ScV4Ru5 in P4/mmm by DFT (PBEsol) => unit cell volume (10 atoms) 136.5 Å³, volume per atom 13.65 Å³